First-principles data

| Crystal | Symmetry | Theory | Remark | Ratio of bulk to shear moduli (K/G) | Speed of longitudinal sound waves [km s⁻¹] | v_t [km s⁻¹] | Average sound velocity [km s⁻¹] | Debye temperature (Θ_D) [K] | Amorphous limit of the lattice thermal conductivity [W m-1 K-1] |
|---|---|---|---|---|---|---|---|---|---|
| Y2TiPt3Ge4 | P-4m2 | r2SCAN meta-GGA | metallic, and in good metals electrons carry most of the heat | 3.91 | 4.32 | 1.89 | 2.13 | 240 | 0.64 |
| Y2Ni3IrGa4 | P-4m2 | r2SCAN meta-GGA | metallic, and in good metals electrons carry most of the heat | 3.12 | 4.72 | 2.24 | 2.52 | 295 | 0.79 |
| Y4C7 | P21/c | r2SCAN meta-GGA | - | 1.78 | 6.79 | 3.85 | 4.28 | 523 | 1.4 |
| Mn8Ge | Fmmm | r2SCAN meta-GGA | metallic, and in good metals electrons carry most of the heat | 2.24 | 4.49 | 2.38 | 2.66 | 323 | 0.85 |
| BaPt2GeBi | P21/m | r2SCAN meta-GGA | metallic, and in good metals electrons carry most of the heat | 3.32 | 3.30 | 1.53 | 1.72 | 179 | 0.43 |
| Ti2VFe | P4/mmm | r2SCAN meta-GGA | metallic, and in good metals electrons carry most of the heat | 1.97 | 6.47 | 3.56 | 3.97 | 486 | 1.3 |
| CaMgPtIn | Amm2 | r2SCAN meta-GGA | metallic, and in good metals electrons carry most of the heat | 2.10 | 3.88 | 2.10 | 2.34 | 247 | 0.56 |
| Mg3RuO6 | R-3 | r2SCAN meta-GGA | metallic, and in good metals electrons carry most of the heat | 2.29 | 7.34 | 3.86 | 4.31 | 583 | 1.7 |
| La2ScPt3Si4 | P-4m2 | r2SCAN meta-GGA | metallic, and in good metals electrons carry most of the heat | 2.29 | 4.83 | 2.54 | 2.84 | 315 | 0.77 |
| PtAgZn2 | Fm-3m | r2SCAN meta-GGA | metallic, and in good metals electrons carry most of the heat | 4.62 | 3.98 | 1.63 | 1.85 | 224 | 0.67 |
| Mg4Pt2InGe | P-6m2 | r2SCAN meta-GGA | metallic, and in good metals electrons carry most of the heat | 2.02 | 4.55 | 2.48 | 2.77 | 311 | 0.75 |
| Zr5Bi3S | P63/mcm | r2SCAN meta-GGA | metallic, and in good metals electrons carry most of the heat | 2.23 | 4.35 | 2.31 | 2.58 | 273 | 0.63 |